{"formula": "ordered Sr0.5Ca1.5Ga", "sg": "No. 99", "xc": "PBEsol", "unit cell volume (6 atoms) [Å³]": 182.8, "volume per atom [Å³]": 30.46}
{"formula": "B4 MgSe", "xc": "PET-OMAD-S+D3(BJ) (machine-learned potential)", "conventional cell volume [Å³]": 101.2, "number of atoms in the cell": 4}
{"formula": "InAlPSb", "sg": "No. 25", "xc": "PBEsol+D3(BJ)", "unit cell volume [Å³]": 104.3, "number of formula units Z": 1}
{"formula": "Al2PSb", "sg": "No. 12", "xc": "PET-OMat-S (machine-learned potential)", "unit cell volume [Å³]": 158.7, "number of formula units Z": 2}
{"formula": "AgIn", "sg": "P-6m2", "xc": "PET-MAD-S 1.6 (machine-learned potential)", "volume of the conventional unit cell [Å³]": 41.29, "number of formula units Z": 1}
{"formula": "PuAm6O12", "sg": "R-3", "xc": "r²SCAN+U", "cell volume (hexagonal axes) [Å³]": 855.0, "number of formula units Z": 3}
{"formula": "BiSbAs", "sg": "No. 12", "xc": "r²SCAN+rVV10", "cell volume V [Å³]": 355.1, "number of formula units Z": 4}
{"formula": "Ba2SnO4", "sg": "I4/mmm", "xc": "CHGNet 0.3.0 (machine-learned potential)", "unit cell volume (Z = 2) [Å³]": 239.3}
{"formula": "Mn2FeCo", "sg": "Pmm2", "xc": "PET-OMat-S (machine-learned potential)", "unit cell volume [Å³]": 41.56, "number of formula units Z": 1}
{"formula": "Ti2TaCo3", "sg": "No. 8", "xc": "EAM (force field)", "volume of the unit cell (Z = 4) [Å³]": 339.0}
{"formula": "LaIr5", "sg": "P6/mmm", "xc": "r²SCAN", "unit cell volume (6 atoms) [Å³]": 106.7}
{"formula": "Cr2TeO6", "sg": "No. 136", "xc": "MACE-MPA-0 (machine-learned potential)", "remark": "not the ground state", "volume of the conventional unit cell (Z = 2) [Å³]": 195.2}
{"formula": "RhPSe", "sg": "No. 198", "xc": "r²SCAN", "unit cell volume [Å³]": 197.9, "number of atoms in the cell": 12}
{"formula": "MnRhAl2", "sg": "No. 123", "xc": "r²SCAN+rVV10", "unit cell volume (4 atoms) [Å³]": 53.16, "volume per atom [Å³]": 13.29}
{"formula": "SnGe3S8", "sg": "I-42m", "xc": "r²SCAN+D3(BJ)-ATM", "cell volume [Å³]": 559.6, "number of formula units Z": 2}
{"formula": "Ac3N2Cl3", "sg": "No. 63", "xc": "r²SCAN+rVV10", "unit cell volume (Z = 4) [Å³]": 783.4}
{"formula": "NiRhH2", "sg": "No. 129", "xc": "r²SCAN", "unit cell volume (Z = 2) [Å³]": 58.08, "volume per atom [Å³]": 7.260}
{"formula": "Ga2AlP2As", "sg": "Imm2", "xc": "SevenNet-0 (machine-learned potential)", "cell volume V (Z = 2) [Å³]": 261.2}
{"formula": "Cs2CuMnCl6", "sg": "No. 139", "xc": "r²SCAN", "unit cell volume [Å³]": 516.6, "number of formula units Z": 2, "volume per atom [Å³]": 25.83}
{"formula": "ZnAl2SiN4", "sg": "I-42m", "xc": "r²SCAN", "volume of the conventional unit cell (16 atoms) [Å³]": 165.1, "volume per atom [Å³]": 10.32}
{"formula": "Li3SbSeS3", "sg": "Cm", "xc": "PET-OMat-S+D3(BJ) (machine-learned potential)", "volume of the conventional unit cell [Å³]": 344.7, "number of formula units Z": 2}
{"formula": "MnPd3O4", "sg": "No. 218", "xc": "r²SCAN+U", "volume of the unit cell [Å³]": 186.4, "number of formula units Z": 2, "volume per atom [Å³]": 11.65}
{"formula": "K3NpV2Se6", "sg": "C2/m", "xc": "r²SCAN+rVV10", "unit-cell volume [Å³]": 610.3, "number of formula units Z": 2}
{"formula": "ZnIn2PbAs4", "sg": "No. 121", "xc": "LDA", "unit-cell volume [Å³]": 420.8, "number of formula units Z": 2, "volume per atom [Å³]": 26.30}